According to r²SCAN+rVV10, monoclinic C4H3ClO4 in P2_1/c, no. 14 has an electron effective mass for density of states calculations of 9.0 m_0, an effective density of states for electrons at T = 300 K of 6.7e+20 per cm³, an energy difference between the first and second conduction bands of 0.00 eV, a hole effective mass of 9.4 m_0, a hole density-of-states effective mass of 10 m_0 and an effective density of states in the valence band at 300 K of 7.9e+20 per cm³.
According to r2SCAN, monoclinic Ag2S6Sb2U in C2/m, no. 12 has an electron effective mass for density of states calculations of 9.5 m_0, an effective density of states for electrons at T = 300 K of 7.4e+20 per cm³, an energy difference from the first conduction band to the next with the same spin of 0.03 eV, a hole effective mass of 1.7 m_0, a hole density-of-states effective mass of 1.9 m_0 and an effective density of states in the valence band at 300 K of 6.3e+19 per cm³.
At the r²SCAN+U+rVV10 level, Ti6CBr12 in P-1 shows an electron effective mass for density of states calculations of 17 m_0, an effective density of states for electrons at T = 300 K of 1.8e+21 per cm³, an energy difference from the first conduction band to the next with the same spin of 0.05 eV, a hole effective mass of 29 m_0, a hole density-of-states effective mass of 14 m_0 and an effective density of states in the valence band at 300 K of 1.3e+21 per cm³.
According to r2SCAN, Cs3AlTi2O7 in C2/c has an electron effective mass for density of states calculations of 9.9 m_0, an effective density of states for electrons at T = 300 K of 7.8e+20 per cm³, an energy difference between the first and second conduction bands of 0.00 eV, a hole effective mass of 11 m_0, a hole density-of-states effective mass of 14 m_0 and an effective density of states in the valence band at 300 K of 1.4e+21 per cm³.
At the r2SCAN level, CuReO4 in I41cd shows an electron effective mass for density of states calculations of 6.9 m_0, an effective density of states for electrons at T = 300 K of 4.5e+20 per cm³, an energy difference between the first and second conduction bands of 0.00 eV, a hole effective mass of 14 m_0, a hole density-of-states effective mass of 14 m_0 and an effective density of states in the valence band at 300 K of 1.4e+21 per cm³.
According to r²SCAN+rVV10, tetragonal AlBaInTe4 in P4/nbm, no. 125 has an electron effective mass for density of states calculations of 0.27 m_0, an effective density of states for electrons at T = 300 K of 3.6e+18 per cm³, an energy difference between the first and second conduction bands of 1.32 eV, a hole effective mass of 0.91 m_0, a hole density-of-states effective mass of 2.9 m_0 and an effective density of states in the valence band at 300 K of 1.2e+20 per cm³.
At the r²SCAN+rVV10 level, hexagonal SSeZr in P6_3mc, no. 186 shows an electron effective mass for density of states calculations of 5.1 m_0, an effective density of states for electrons at T = 300 K of 2.9e+20 per cm³, an energy difference between the first and second conduction bands of 0.00 eV, a hole effective mass of 0.46 m_0, a hole density-of-states effective mass of 1.1 m_0 and an effective density of states in the valence band at 300 K of 2.8e+19 per cm³.
At the r2SCAN level, cubic F6LiRb2Y in Fm-3m, no. 225 shows an electron effective mass for density of states calculations of 0.51 m_0, an effective density of states for electrons at T = 300 K of 9.1e+18 per cm³, an energy difference between the first and second conduction bands of 0.76 eV, a hole effective mass of 5.0 m_0, a hole density-of-states effective mass of 17 m_0 and an effective density of states in the valence band at 300 K of 1.8e+21 per cm³.